DFT results

Crystal	Symmetry	System	Functional	Remark	Cleavage energy [J/m2]
BaBi2O4	R-3m, #166	nanosheet, 2-layer	HSE06+D3	-	0.2
Bi3SbGa2Te9	Cm, #8	nanosheet, 2-layer	rVV10	-	0.4
MoSSe	Pmma, #51	nanosheet, 2-layer	PET-OMat-S+D3(BJ) (machine-learned potential)	-	0.5
WSeTe	C2/m	sheet, 1 layer	rVV10	-	0.4
YGaI4	C2/m, #12	nanosheet, 3-layer	DFT-LDA	-	0.2
TaSe2 (tantalum diselenide)	R-3m, #166	nanosheet, 4-layer	rVV10	-	0.5
GaAlS3	Cmc21	sheet, 1 layer	r2SCAN+D3(BJ)	-	0.3
ZrSnSSe3	Pm, #6	nanosheet, 2-layer	HSE06+D3	doubtful: differences from other cells or methods may come from unequal k-meshes, smearings or other settings	0.2